compound & symmetry & functional & result \\
\hline
BaCa2Ag2 & Cmc21 & r2SCAN meta-GGA & average volume of barium atoms by Bader partitioning 34.4 Å^3; average volume of calcium atoms by Bader partitioning 19.4 Å^3; average volume of silver atoms by Bader partitioning 47.8 Å^3 \\
trigonal BaMg$_2$Sb$_2$(10$\bar{1}$1) covered by body-centered cubic niobium(100), lattice match 3 & - & r2SCAN+rVV10 & shortest film–substrate distance 2.81 angstrom; interfacial dipole 0.413 eV \\